Computed values

According to r2SCAN meta-GGA, the Lu-Mn-Al compound Lu2Mn3Al [R-3m, No. 166] has an E_form of -0.25 eV/atom.